r²SCAN run on CdIn4O8Zn (R3m, no. 160) finished: volume of the conventional unit cell (hexagonal axes) = 556.9 Å³, number of atoms in the cell = 42, volume per atom = 13.26 Å³
r²SCAN run on ZnBr2 (zinc(II) bromide) (P41212, no. 92) finished: conventional cell volume (Z = 4) = 366.8 Å³